DFT results

1. KHBr2 (I4/mcm): PET-MAD-S 1.6 (machine-learned potential) polycrystalline shear modulus in the Voigt-Reuss-Hill approximation 7.99 GPa, Hill Young's modulus EH 20.06 GPa, single-crystal elastic constant C11 28.94 GPa, single-crystal elastic constant C12 13.10 GPa, single-crystal elastic constant C13 7.17 GPa, single-crystal elastic constant C33 16.96 GPa
2. ordered HgS0.5Se0.25Te0.25 (Amm2): PBEsol polycrystalline shear modulus in the Voigt-Reuss-Hill approximation 12.98 GPa, Hill Young's modulus EH 35.96 GPa, VRH Poisson's ratio 0.385, longitudinal sound speed in the polycrystalline material 2.973 km/s, polycrystalline shear wave velocity 1.287 km/s, ΘD (elastic) 141.8 K
3. MgPb3Sn2Te6 (C2/m): PET-OMAD-S (machine-learned potential) polycrystalline shear modulus in the Voigt-Reuss-Hill approximation 22.81 GPa, Hill Young's modulus EH 58.37 GPa, VRH Poisson's ratio 0.280, longitudinal sound speed in the polycrystalline material 3.200 km/s, polycrystalline shear wave velocity 1.770 km/s, ΘD (elastic) 186.2 K
4. WMoPtAl (F-43m): MACE-MPA-0 (machine-learned potential) polycrystalline shear modulus in the Voigt-Reuss-Hill approximation 41.06 GPa, Hill Young's modulus EH 117.5 GPa, single-crystal elastic constant C11 310.1 GPa, single-crystal elastic constant C12 270.9 GPa, single-crystal elastic constant C44 67.04 GPa, VRH Poisson's ratio 0.431
5. Nb2CoCu (I4/mmm): PET-OMat-S (machine-learned potential) polycrystalline shear modulus in the Voigt-Reuss-Hill approximation 33.93 GPa, Hill Young's modulus EH 95.62 GPa, single-crystal elastic constant C11 189.4 GPa, single-crystal elastic constant C12 182.4 GPa, single-crystal elastic constant C13 156.6 GPa, single-crystal elastic constant C33 209.4 GPa
6. Cd2ZrO4 (Pbam): SevenNet-l3i5 (machine-learned potential) polycrystalline shear modulus in the Voigt-Reuss-Hill approximation 40.44 GPa, Hill Young's modulus EH 106.9 GPa, VRH Poisson's ratio 0.322, longitudinal sound speed in the polycrystalline material 4.821 km/s, polycrystalline shear wave velocity 2.472 km/s, ΘD (elastic) 345.1 K
7. V3P (Pm-3n): HSE06 polycrystalline shear modulus in the Voigt-Reuss-Hill approximation 145.1 GPa, Hill Young's modulus EH 361.7 GPa, single-crystal elastic constant C11 481.9 GPa, single-crystal elastic constant C12 116.3 GPa, single-crystal elastic constant C44 124.2 GPa, VRH Poisson's ratio 0.247
8. In2SeS (R3m): PBEsol polycrystalline shear modulus in the Voigt-Reuss-Hill approximation 19.66 GPa, Hill Young's modulus EH 51.37 GPa, single-crystal elastic constant C11 76.22 GPa, single-crystal elastic constant C12 33.69 GPa, single-crystal elastic constant C13 28.22 GPa, single-crystal elastic constant C33 66.66 GPa
9. In7P2As2Sb3 (R3m): PET-OMat-S (machine-learned potential) polycrystalline shear modulus in the Voigt-Reuss-Hill approximation 21.09 GPa, Hill Young's modulus EH 54.34 GPa, single-crystal elastic constant C11 74.56 GPa, single-crystal elastic constant C12 28.06 GPa, single-crystal elastic constant C13 23.44 GPa, single-crystal elastic constant C33 85.78 GPa
10. KInO2 (P63/mmc): SevenNet-0 (machine-learned potential) polycrystalline shear modulus in the Voigt-Reuss-Hill approximation 39.40 GPa, Hill Young's modulus EH 102.2 GPa, single-crystal elastic constant C11 162.3 GPa, single-crystal elastic constant C12 70.94 GPa, single-crystal elastic constant C13 37.86 GPa, single-crystal elastic constant C33 145.9 GPa
11. Sr3OS2 (P-3m1): SevenNet-l3i5 (machine-learned potential) polycrystalline shear modulus in the Voigt-Reuss-Hill approximation 30.66 GPa, Hill Young's modulus EH 77.65 GPa, single-crystal elastic constant C11 89.72 GPa, single-crystal elastic constant C12 41.81 GPa, single-crystal elastic constant C13 35.21 GPa, single-crystal elastic constant C33 94.24 GPa
12. HfNiCuAl (P-3m1): PET-OMat-S (machine-learned potential) polycrystalline shear modulus in the Voigt-Reuss-Hill approximation 66.40 GPa, Hill Young's modulus EH 171.8 GPa, single-crystal elastic constant C11 231.6 GPa, single-crystal elastic constant C12 97.99 GPa, single-crystal elastic constant C13 88.00 GPa, single-crystal elastic constant C33 238.5 GPa
13. C12H4F4I2O2 (P-1): PET-MAD-S 1.6+D3(BJ) (machine-learned potential) polycrystalline shear modulus in the Voigt-Reuss-Hill approximation 3.87 GPa, Hill Young's modulus EH 10.28 GPa, VRH Poisson's ratio 0.327
14. Ga4NP2Sb (Pmm2): PET-OMat-S (machine-learned potential) polycrystalline shear modulus in the Voigt-Reuss-Hill approximation 37.65 GPa, Hill Young's modulus EH 96.45 GPa, VRH Poisson's ratio 0.281, Vickers hardness predicted by an empirical model 5.685 GPa, longitudinal sound speed in the polycrystalline material 5.021 km/s, polycrystalline shear wave velocity 2.772 km/s
15. CuBSSe (I212121): PET-OMat-S (machine-learned potential) polycrystalline shear modulus in the Voigt-Reuss-Hill approximation 54.73 GPa, Hill Young's modulus EH 138.6 GPa, VRH Poisson's ratio 0.266, longitudinal sound speed in the polycrystalline material 5.903 km/s, polycrystalline shear wave velocity 3.332 km/s, ΘD (elastic) 441.5 K
16. Mg4AgPt3Sb4 (P-43m): PET-OMAD-S (machine-learned potential) polycrystalline shear modulus in the Voigt-Reuss-Hill approximation 30.65 GPa, Hill Young's modulus EH 81.96 GPa, maximum zone-centre phonon frequency ω_max of the modelled cell 244.7 cm^-1, ΔE_mix vs. F-43m MgPtSb and F-43m MgAgSb 0.258 meV per atom, VRH Poisson's ratio 0.337, longitudinal sound speed in the polycrystalline material 3.856 km/s
17. ordered PdSe0.25S1.75 (R3): MACE-MPA-0 (machine-learned potential) polycrystalline shear modulus in the Voigt-Reuss-Hill approximation 16.42 GPa, Hill Young's modulus EH 45.49 GPa, maximum zone-centre phonon frequency ω_max of the modelled cell 418.4 cm^-1, VRH Poisson's ratio 0.385, longitudinal sound speed in the polycrystalline material 3.935 km/s, polycrystalline shear wave velocity 1.703 km/s
18. Ti6N (P-31m): PET-MAD-S 1.6 (machine-learned potential) polycrystalline shear modulus in the Voigt-Reuss-Hill approximation 60.91 GPa, Hill Young's modulus EH 156.9 GPa, single-crystal elastic constant C11 199.0 GPa, single-crystal elastic constant C12 97.70 GPa, single-crystal elastic constant C13 65.40 GPa, single-crystal elastic constant C33 259.5 GPa
19. ordered Cs2.5K0.5Sb0.5As0.5 (P3m1), superlattice with 2/2 periodicity: PET-OMat-S (machine-learned potential) polycrystalline shear modulus in the Voigt-Reuss-Hill approximation 4.82 GPa, Hill Young's modulus EH 12.29 GPa, VRH Poisson's ratio 0.275, longitudinal sound speed in the polycrystalline material 2.087 km/s, polycrystalline shear wave velocity 1.163 km/s, ΘD (elastic) 103.0 K
20. HfFeRhAl (F-43m): MACE-MPA-0 (machine-learned potential) polycrystalline shear modulus in the Voigt-Reuss-Hill approximation 92.95 GPa, Hill Young's modulus EH 237.7 GPa, single-crystal elastic constant C11 286.9 GPa, single-crystal elastic constant C12 125.0 GPa, single-crystal elastic constant C44 102.0 GPa, VRH Poisson's ratio 0.279
21. ordered Ge0.75Sn0.25S0.5Se0.5 (Cmmm): PBEsol polycrystalline shear modulus in the Voigt-Reuss-Hill approximation 42.05 GPa, Hill Young's modulus EH 104.0 GPa, VRH Poisson's ratio 0.236, longitudinal sound speed in the polycrystalline material 4.756 km/s, polycrystalline shear wave velocity 2.794 km/s, ΘD (elastic) 331.5 K
22. Fe2Pt2PdMn2Ni (C2/m): PET-OMat-S (machine-learned potential) polycrystalline shear modulus in the Voigt-Reuss-Hill approximation 69.98 GPa, Hill Young's modulus EH 176.0 GPa, VRH Poisson's ratio 0.257, longitudinal sound speed in the polycrystalline material 4.270 km/s, polycrystalline shear wave velocity 2.441 km/s, ΘD (elastic) 337.2 K
23. CdNi2Al (P4/mmm): SevenNet-l3i5 (machine-learned potential) polycrystalline shear modulus in the Voigt-Reuss-Hill approximation 38.06 GPa, Hill Young's modulus EH 104.1 GPa, single-crystal elastic constant C11 177.6 GPa, single-crystal elastic constant C12 113.6 GPa, single-crystal elastic constant C13 110.5 GPa, single-crystal elastic constant C33 154.5 GPa
24. BaCaZnP2 (Cmc21): PET-OMat-S (machine-learned potential) polycrystalline shear modulus in the Voigt-Reuss-Hill approximation 31.06 GPa, Hill Young's modulus EH 76.51 GPa, VRH Poisson's ratio 0.232, longitudinal sound speed in the polycrystalline material 4.717 km/s, polycrystalline shear wave velocity 2.787 km/s, ΘD (elastic) 313.1 K
25. HfSb2 (Pnma): MACE-MPA-0 (machine-learned potential) polycrystalline shear modulus in the Voigt-Reuss-Hill approximation 48.88 GPa, Hill Young's modulus EH 125.8 GPa, VRH Poisson's ratio 0.287, longitudinal sound speed in the polycrystalline material 4.051 km/s, polycrystalline shear wave velocity 2.214 km/s, ΘD (elastic) 256.9 K
26. Zr3Ru6Sn2Ge (Immm): PET-OMat-S (machine-learned potential) polycrystalline shear modulus in the Voigt-Reuss-Hill approximation 99.99 GPa, Hill Young's modulus EH 255.7 GPa, maximum zone-centre phonon frequency ω_max of the modelled cell 236.6 cm^-1, ΔE_mix vs. Fm-3m ZrRu2Sn and Fm-3m ZrRu2Ge 7.864 meV per atom, VRH Poisson's ratio 0.278, longitudinal sound speed in the polycrystalline material 5.703 km/s
27. Hf3Zr3PtPd (R-3), superlattice with 2/2 periodicity: PET-OMat-S (machine-learned potential) polycrystalline shear modulus in the Voigt-Reuss-Hill approximation 28.94 GPa, Hill Young's modulus EH 80.19 GPa, VRH Poisson's ratio 0.386, longitudinal sound speed in the polycrystalline material 3.690 km/s, polycrystalline shear wave velocity 1.592 km/s, ΘD (elastic) 196.7 K
28. InGa2Te2 (R3m): PET-OMat-S (machine-learned potential) polycrystalline shear modulus in the Voigt-Reuss-Hill approximation 16.70 GPa, Hill Young's modulus EH 42.56 GPa, VRH Poisson's ratio 0.275, longitudinal sound speed in the polycrystalline material 2.977 km/s, polycrystalline shear wave velocity 1.660 km/s, ΘD (elastic) 181.4 K
29. In4AlAs2Sb3 (Imm2): PET-MAD-S 1.6 (machine-learned potential) polycrystalline shear modulus in the Voigt-Reuss-Hill approximation 24.44 GPa, Hill Young's modulus EH 62.95 GPa, VRH Poisson's ratio 0.288, Vickers hardness predicted by an empirical model 3.690 GPa, longitudinal sound speed in the polycrystalline material 3.913 km/s, polycrystalline shear wave velocity 2.135 km/s
30. TiSi3C4 (Amm2): GFN1-xTB (tight binding) polycrystalline shear modulus in the Voigt-Reuss-Hill approximation 95.91 GPa, Hill Young's modulus EH 244.9 GPa, VRH Poisson's ratio 0.277, longitudinal sound speed in the polycrystalline material 9.700 km/s, polycrystalline shear wave velocity 5.387 km/s
31. Cs2CdPb (Cmcm): SG4 polycrystalline shear modulus in the Voigt-Reuss-Hill approximation 4.84 GPa, Hill Young's modulus EH 12.60 GPa, VRH Poisson's ratio 0.302, longitudinal sound speed in the polycrystalline material 1.794 km/s, polycrystalline shear wave velocity 0.955 km/s
32. Fe3Ni4 (Immm): PET-OMat-S (machine-learned potential) polycrystalline shear modulus in the Voigt-Reuss-Hill approximation 82.34 GPa, Hill Young's modulus EH 213.9 GPa, VRH Poisson's ratio 0.299, longitudinal sound speed in the polycrystalline material 5.795 km/s, polycrystalline shear wave velocity 3.102 km/s, ΘD (elastic) 461.7 K